Simulation summary

compound, symmetry, case, method, result, observed
Sr5MnFe4O10, Cmmm, -, HSE06, calculated gap of one spin 0.76 eV, -
Ti2AuAgAl2, P-6m2, -, SCAN+rVV10, formation energy -0.5 eV/atom, -
C6H8Cl4N4Pt, C2/c, -, r2SCAN+rVV10 shifted to the HSE06 gap, onset of direct absorption at 1 per μm 3.47 eV; calculated onset above band gap 0.23 eV; onset of direct absorption at 10 per μm 3.90 eV; direct absorption at 589 nm 0.00 per μm; efficiency of an ideal solar cell 0.5 μm thick by direct absorption 1.5 %, -
Sr2Mn3(HPO4)2(PO4)2, P21/c, -, r2SCAN+U, energy above hull 0.0 meV/atom; density 3.68 g/cm³, -
FrGdZnPo3, Cmcm, -, r2SCAN+rVV10, nearest neighbours (Zn–Po) 2.73 Å; nearest neighbours (Gd–Po) 3.16 Å; nearest neighbours (Fr–Po) 3.94 Å, -
chalcopyrite cadmium germanium arsenide, I-42d, -, HSE06, calculated band gap 0.5 eV, band gap = 0.53 eV (0 K)
CdTe, I4/m, -, r2SCAN+rVV10 shifted to the HSE06 gap, refractive index at long wavelengths 2.51; electronic permittivity 6.29; refractive index at 589 nm 2.92; birefringence at long wavelengths 0.004; birefringence at 589 nm 0.187; onset of direct absorption at 1 per μm 1.80 eV, "CdTe (F-43m): refractive index = 2.7 (mid-IR optics); CdTe (sphalerite, F-43m): electronic permittivity = 7.21"
AlMoO3(PO4), P21, -, r2SCAN+rVV10, volume 14 Å³/atom, -
Ti3Co2Pd2As4, Pm, -, r2SCAN, states at the Fermi level 0.57 per eV per atom, -
CaCoSn2, Cmcm, -, r2SCAN, resistivity times mean free path along worst axis 69.1 ×10⁻¹⁶ Ω m², -
strontium fluoride, P-62m, T = 300 K, r2SCAN, frequency below which heat is carried in 100 nm grains (50%) 73 cm-1; frequency below which heat is carried in 100 nm grains (90%) 274 cm-1, -
Cs5AuO2Te, P4/mmm, -, OFR2, calculated smallest direct gap 1.208 eV, -